compound  symmetry  case  theory  remark  result
tetragonal CoRh2Ru  P4/mmm  (110) slab, 3.7 Å slab  DFT-r2SCAN  doubtful  surface energy per unit area 2.48 J m-2
monoclinic S3Se2TeZr3  Cm  biaxially strained by -0.75% in the (001) plane  r²SCAN+D3(BJ)-ATM  -  cell volume per atom 25.4 Å^3/atom